| crystal | space group | system | functional | result |
|---|---|---|---|---|
| C5H5Br2N | Pca21 | - | r2SCAN+rVV10 | E_above_hull 233 meV per atom; E$_{coh}$ per atom 4.54 eV atom⁻¹; density ρ 2.36 g cm⁻³ |
| tetragonal BaSrCu$_{2}$Se$_{2}$F$_{2}$ | P4mm, #99 | interstitial H | r2SCAN with HSE06 band edges | lattice relaxation energy for hole capture by the -1 charge state 0.33 eV; average phonon energy ⟨ħω⟩ for hole trapping at a defect of charge -1 58 meV; Huang–Rhys factor S (lower bound, hole capture, q = -1) 5.8 |